Calculated properties

At the PBEsol level, tetragonal Ga1 Ir4 Sc5 [P4/mmm, #123] shows a unit-cell volume (10 atoms) of 165.9 Å³.
According to r2SCAN+rVV10, AgInGeS4 [I-4] has a unit-cell volume of 319.9 Å³ and a number of formula units Z of 2.
At the MACE-MPA-0 (machine-learned potential) level, hexagonal O1 Zr3 [P6322, #182] shows a unit-cell volume of 146.3 Å³ and a number of atoms in the cell of 8.
At the PBEsol level, tetragonal As1 Br2 Ca3 I1 [P4/mmm, #123] shows a unit-cell volume (Z = 1) of 211.5 Å³.
At the r2SCAN level, U3Fe4Ge4 [Immm] shows a unit-cell volume of 388.7 Å³ and a number of atoms in the cell of 22.
At the PBEsol level, alpha-wolfram shows a unit-cell volume (2 atoms) of 31.44 Å³.
According to r2SCAN+D3(BJ)-ATM, hexagonal Mg2 Ti1 Zn6 [P6/mmm, #191] has a unit-cell volume (Z = 1) of 139.3 Å³.
According to LDA, orthorhombic Al2 Ir1 [Immm, #71] has a unit-cell volume (6 atoms) of 82.08 Å³ and a volume per atom of 13.68 Å³.
According to r2SCAN+rVV10, monoclinic ruthenium diselenide (RuSe2) [P21/m, #11] has a unit-cell volume of 120.9 Å³ and a number of formula units Z of 2.
At the MACE-MPA-0 (machine-learned potential) level, HfZr3O8 [Amm2] shows a unit-cell volume of 279.7 Å³, a number of atoms in the cell of 24 and a volume per atom of 11.65 Å³.
At the r2SCAN level, Tl5AgO2Te [P4/mmm] shows a unit-cell volume (9 atoms) of 265.6 Å³ and a volume per atom of 29.51 Å³.
According to HSE06, hexagonal Ca1 Cu2 Si1 [P63/mmc, #194] has a unit-cell volume (Z = 2) of 145.5 Å³.
According to r2SCAN, delta-AuSn [P63/mmc] has a unit-cell volume (4 atoms) of 92.00 Å³ and a volume per atom of 23.00 Å³.
According to PBE+U, tetragonal Bi1 Mn1 O6 V1 [P42nm, #102] has a unit-cell volume of 219.4 Å³ and a number of formula units Z of 2.
At the PET-OMat-S (machine-learned potential) level, cubic trizirconium tetranitride (Zr3N4) [Fd-3m, #227] shows a unit-cell volume (56 atoms) of 768.7 Å³ and a volume per atom of 13.73 Å³.
According to SCAN+rVV10, monoclinic C1 Ca2 Ge2 Os2 [C2/m, #12] has a unit-cell volume (Z = 2) of 250.2 Å³.